Computed values

[r²SCAN+rVV10+SOC] Li2TeI6 in R-3, ultrathin sheet, 2 layers: cleavage energy = 0.22 J/m^2
[r²SCAN+D3(BJ)] InSb5Se4Te5 in Cm, ultrathin sheet, 1 layer: cleavage energy = 0.30 J/m^2
[rVV10] PdNb2S4Se2 in C2/m, ultrathin sheet, 1 layer: cleavage energy = 0.45 J/m^2
[DFT (LDA)] ZrSn2S6 in P-31m, ultrathin sheet, 2 layers: cleavage energy = 0.22 J/m^2
[MACE-MPA-0+D3(BJ) (machine-learned potential)] ZrTiI4 in Cm, ultrathin sheet, 3 layers: cleavage energy = 0.33 J/m^2
[r²SCAN+D3(BJ)] Pt4S2Se3Te3 in Cm, ultrathin sheet, 2 layers: cleavage energy = 0.54 J/m^2
[PET-OMat-S+D3(BJ) (machine-learned potential)] MgSn3O4 in I4mm, ultrathin sheet, 1 layer: cleavage energy = 0.67 J/m^2
[r²SCAN+rVV10] FeOCl-type ZrNCl, ultrathin sheet, 1 layer: cleavage energy = 0.22 J/m^2
[rVV10] TiSnSe2Te2 in P2/m, ultrathin sheet, 2 layers: cleavage energy = 0.46 J/m^2
[rev-vdW-DF2] SbVS4 in P2/m, ultrathin sheet, 3 layers: cleavage energy = 0.29 J/m^2
[rVV10] Hf3S5Te in P31m, ultrathin sheet, 4 layers: cleavage energy = 0.36 J/m^2
[r²SCAN+D3(BJ)] YBr3 in R-3, ultrathin sheet, 1 layer: cleavage energy = 0.16 J/m^2